crystal & space group & method & remark & result \\
\hline
ScBiAlGaO6 & R3, No. 146 & GGA-PBEsol & - & unit cell volume (hexagonal axes) 325.6 Å³; number of atoms in the cell 30; volume per atom 10.85 Å³ \\
HgIn2Se4 & I-4 & BLYP & - & conventional cell volume (Z = 2) 465.1 Å³ \\
europium palladium boride (EuPd3B) & Pm-3m, No. 221 & HISS & - & volume of the unit cell (Z = 1) 81.99 Å³; volume per atom 16.40 Å³ \\
rubidium lithium uranium selenide (RbLiU2Se5) & I4/mcm, No. 140 & r2SCAN+rVV10 & - & unit cell volume (36 atoms) 928.4 Å³; volume per atom 25.79 Å³ \\
magnesium mercury sulfide (MgHgS2) & I-42d, No. 122 & GGA-PBEsol & - & unit-cell volume 381.5 Å³; number of formula units Z 4 \\
rock-salt silver monobromide & - & r2SCAN, at 300 K with vibrations & - & unit cell volume (8 atoms) 199.1 Å³ \\
strontium niobium oxide (Sr6Nb7O21) & R-3, No. 148 & r²SCAN & - & unit-cell volume (hexagonal axes, Z = 3) 1360 Å³ \\
barium lanthanum tantalum oxide (Ba2LaTaO6) & C2/m, No. 12 & GGA-PBE & - & unit cell volume (20 atoms) 328.8 Å³ \\
gold indium oxide (AuInO2) & R-3m, No. 166 & LDA+U & - & volume of the unit cell (hexagonal axes) 170.8 Å³; number of atoms in the cell 12 \\
CsCl-type ScRu & - & GGA-PBEsol & - & volume of the conventional unit cell 31.82 Å³; number of atoms in the cell 2 \\
12R-Rb2LiFeF6 & R-3m & r2SCAN+U & - & unit cell volume (hexagonal axes) 855.0 Å³; number of atoms in the cell 60 \\
α-PdSn2 & - & GGA-PBEsol & - & cell volume 1027 Å³; number of formula units Z 16; volume per atom 21.39 Å³ \\
C8H10CuN4O6 & P-1, No. 2 & r2SCAN+rVV10 & - & unit cell volume 527.8 Å³; number of atoms in the cell 58 \\
copper uranium chloride (CuUCl6) & Cm, No. 8 & r2SCAN+rVV10 & - & cell volume (Z = 2) 419.7 Å³ \\
H4GeNBr3 & R3, No. 146 & DFT-LDA & doubtful: it relaxed to a cell whose proportions differ from the given one's by over 8% & volume of the unit cell (hexagonal axes, Z = 3) 463.6 Å³ \\
B2 AlRu & - & r²SCAN & - & unit cell volume (2 atoms) 26.51 Å³ \\
Si3GeO8 & Cmmm & MACE-MPA-0+D3(BJ) (machine-learned potential) & - & volume of the conventional unit cell 200.3 Å³; number of formula units Z 2 \\
In2W3O12 (indium(III) tungstate) & Pbcn, No. 60 & r²SCAN & - & cell volume V (68 atoms) 1276 Å³; volume per atom 18.76 Å³ \\
YThO3I & P-3m1, No. 164 & r²SCAN & - & cell volume V 234.8 Å³; number of atoms in the cell 12 \\
titanium niobium oxide (TiNbO4) & I-4m2, No. 119 & TM & - & cell volume V 148.5 Å³; number of atoms in the cell 12 \\
Li8SiAs & R-3m, No. 166 & GGA-PBE & - & conventional cell volume (hexagonal axes) 454.5 Å³; number of atoms in the cell 30 \\
Ge2Ga2Te5 & P-3m1 & rVV10 & - & cell volume V (Z = 1) 257.0 Å³ \\
nickel antimonide (Ni3Sb) & P6_3/mmc, No. 194 & HSE12 & - & cell volume 98.82 Å³; number of formula units Z 2 \\
manganese cobalt germanide (MnCo2Ge) & Fm-3m, No. 225 & GGA-PBEsol & - & conventional cell volume (16 atoms) 180.6 Å³ \\